Simulation summary

compound; symmetry; system; functional; remark; highest Γ-point phonon frequency [1/cm]
BaScAgS2Se; Cmcm, no. 63; 1 GPa; r2SCAN meta-GGA; without LO-TO splitting; 309
YInTe3; Ama2, no. 40; -; r2SCAN+rVV10; without LO-TO splitting; 189